Calculated properties

## Sr<sub>3</sub>ZnSn<sub>3</sub> (Imm2, No. 44)
DFT-r2SCAN results
unit cell volume: 454.2 Å³
number of formula units Z: 2

## Sc<sub>5</sub>As<sub>2</sub>S (Pnma, No. 62)
DFT-r2SCAN results
unit cell volume: 605.8 Å³
number of formula units Z: 4